{"compound": "BePtBr₆", "space_group": "No. 72", "method": "r2SCAN", "volume of the unit cell [Å³]": 1061, "number of formula units Z": 4}